crystal	case	functional	remark	site-to-site spread (1σ) of the (0/-1) transition level above the valence band maximum [eV]
melt-quenched amorphous Si40N40O20	Si-site Zr	HSE06	this method failed its lab check in oxides; a learned potential made the glass	0.16